Simulation summary

Rb3AlP2 (Ibam)
functional: r2SCAN meta-GGA
density: 2.99 g/cm³
cohesive energy: 2.69 eV/atom

GdOI (Pmmn)
functional: DFT (PBE)
density: 5.36 g/cm³
energy above competing phases: 81 meV/atom
cohesive energy: 5.33 eV/atom

Ti3Re (Fm-3m)
functional: r2SCAN meta-GGA
density: 8.57 g/cm³
cohesive energy: 5.63 eV/atom
states at Fermi level: 1.07 per eV per atom

CsAuCl3 (I4/mcm)
functional: rev-vdW-DF2
density: 4.96 g/cm³
energy above competing phases: 6 meV/atom
states at Fermi level: 0.06 per eV per atom

Tl2MnVCl6 (Fm-3m)
functional: DFT (PBE)
density: 4.80 g/cm³
energy above competing phases: 37 meV/atom
cohesive energy: 3.28 eV/atom

In2Ge3Se2Cl2 (P-3m1)
functional: r²SCAN+rVV10
density: 4.67 g/cm³
cohesive energy: 3.41 eV/atom

IrInSn (F-43m)
functional: r2SCAN meta-GGA
density: 11.07 g/cm³
cohesive energy: 4.55 eV/atom
states at Fermi level: 0.50 per eV per atom

PdPt2Ag (R-3m)
functional: r2SCAN meta-GGA
density: 16.11 g/cm³
energy above competing phases: 17 meV/atom
states at Fermi level: 0.90 per eV per atom

WReFe (P3m1)
functional: r2SCAN meta-GGA
density: 16.40 g/cm³
energy above competing phases: 46 meV/atom
cohesive energy: 6.69 eV/atom
states at Fermi level: 0.39 per eV per atom

AgTe2I (P21/c)
functional: r²SCAN+rVV10
density: 6.07 g/cm³
energy above competing phases: -7 meV/atom
cohesive energy: 2.56 eV/atom

CsGdO2 (P6_3/mmc)
functional: r2SCAN meta-GGA
density: 7.01 g/cm³
energy above competing phases: -50 meV/atom
cohesive energy: 5.41 eV/atom

HfAuIn (F-43m)
functional: DFT (PBEsol)
density: 12.48 g/cm³